Pb₃Zn₂S₄Te in R3m
functional: PET-MAD-S 1.6 (machine-learned potential)
volume: 30 Å³/atom

KRaTaS4 in P21/m
functional: r²SCAN with spin–orbit coupling
valence spin splitting: 0.00 meV
valence spin splitting coefficient α: 0.00 eV Å
conduction spin splitting: 0.00 meV
conduction spin splitting coefficient α: 0.00 eV Å

C15 CaAl2 in Fd-3m
functional: LAK
bulk modulus: 66 GPa
experimental value: bulk modulus = 47 GPa

scandium palladium telluride (ScPd₆Te) in P4/mmm
functional: HSE06 hybrid DFT
volume: 16 Å³/atom

amorphous Ge43Se57
functional: r²SCAN+rVV10
remark: a learned potential made the glass
harmonic heat capacity (500 K): 0.321 J/(g K)
harmonic heat capacity (600 K): 0.323 J/(g K)

copper aluminum sulfide (CuAl₅S₈) in F4̄3m
functional: r2SCAN meta-GGA
energy above hull: 0.0 meV/atom
cohesive energy: 4.43 eV/atom
density: 3.06 g/cm³
experimental value: Cu0.5Al2.5S4 (alloy, spinel, Fd-3m): density = 3.06 g/cm³ (X-ray density)

barium hafnium oxide (Ba₂HfO₄) in I4/mmm, potassium incorporated on the barium sublattice
functional: HSE06 hybrid DFT
remark: further charges may be stable
transition level above valence band (+1/-1): 0.55 eV
transition level below conduction band (+1/-1): 4.30 eV

MoAsP in Pca21, +2% biaxial strain in the (001) plane, other dimensions held
functional: PET-MAD-S 1.6 (machine-learned potential)
energy relative to the unstrained cell: 14.32 meV/atom
mean in-plane stress, positive in tension: 6.854 GPa

fcc Ar
functional: HSE06+D3
volume: 44 Å³/atom

Na4Ga3Ge3O12I in P-43n
functional: r2SCAN meta-GGA
quadrupole coupling size (Ga): 0.415 MHz
highest NQR line (Ga): 0.207 MHz
field gradient Vzz (Ge): 0.82 ×10²¹ V/m²
field gradient's asymmetry (Ge): 0.00
quadrupole coupling size (Ge): 3.87 MHz
highest NQR line (Ge): 0.644 MHz

CsMgH3 in R-3m, Na substituting for Mg (site 1 of 2), 8.33% Na
functional: mBJ
largest spin moment on one atom: 0.074 μB

SiS₂F₁₂ in R3̄
functional: r²SCAN+rVV10
energy of formation: -2.3 eV/atom

intermetallic Co₈Au in I4/mmm
functional: r2SCAN meta-GGA
states at Fermi level with spin-orbit coupling: 0.63 per eV per atom

intermetallic Fe₂Ni₃Ag in P4/mmm
functional: PBEsol+DMFT
calculated band gap: 0.0 eV

cesium copper zinc fluoride (CsCuZnF₆) in P312
functional: r2SCAN meta-GGA
distance to the next valence band of its spin: 0.00 eV

intermetallic Ru₆Rh₆CuNi₃ in Fmm2
functional: SevenNet-l3i5 (machine-learned potential)
volume: 13 Å³/atom